We ran LDA on NpB2C (space group R-3m) and found that its TDDFT absorption depth at 30.4 nm is 20.0 nm, its TDDFT absorption depth at 58.4 nm is 9.6 nm, its reflectance at a wavelength of 30.4 nm from time-dependent density functional theory is 2.11 % and its reflectance at a wavelength of 58.4 nm from time-dependent density functional theory is 9.6 %. When Li₄EuP₂ (space group R-3m, No. 166) is calculated with LDA, the TDDFT absorption depth at 30.4 nm is 64.1 nm, the TDDFT absorption depth at 58.4 nm is 35.4 nm, the reflectance at a wavelength of 30.4 nm from time-dependent density functional theory is 0.21 %, the reflectance at a wavelength of 58.4 nm from time-dependent density functional theory is 1.2 % and the attenuation length at λ = 30.4 nm normalized to its value at λ = 58.4 nm is 1.8. When CrIr (space group P4/mmm) is calculated with r2SCAN, the TDDFT absorption depth at 30.4 nm is 18.8 nm, the TDDFT absorption depth at 58.4 nm is 4.2 nm, the reflectance at a wavelength of 30.4 nm from time-dependent density functional theory is 0.94 % and the reflectance at a wavelength of 58.4 nm from time-dependent density functional theory is 33.3 %. We ran LDA on δ-lithium metaaluminate and found that its TDDFT absorption depth at 30.4 nm is 20.4 nm, its TDDFT absorption depth at 58.4 nm is 5.0 nm, its reflectance at a wavelength of 30.4 nm from time-dependent density functional theory is 0.87 % and its reflectance at a wavelength of 58.4 nm from time-dependent density functional theory is 33.1 %. We ran LDA on ordered Ge₀.₅Si₀.₅S₂ (space group I-4, No. 82) and found that its TDDFT absorption depth at 30.4 nm is 198.0 nm, its TDDFT absorption depth at 58.4 nm is 21.7 nm, its reflectance at a wavelength of 30.4 nm from time-dependent density functional theory is 0.21 %, its reflectance at a wavelength of 58.4 nm from time-dependent density functional theory is 8.9 % and its attenuation length at λ = 30.4 nm normalized to its value at λ = 58.4 nm is 9.1. When Zr₂Re₄Os₃ (space group Immm, No. 71) is calculated with LDA, the TDDFT absorption depth at 30.4 nm is 18.5 nm, the TDDFT absorption depth at 58.4 nm is 5.3 nm, the reflectance at a wavelength of 30.4 nm from time-dependent density functional theory is 0.89 % and the reflectance at a wavelength of 58.4 nm from time-dependent density functional theory is 37.1 %.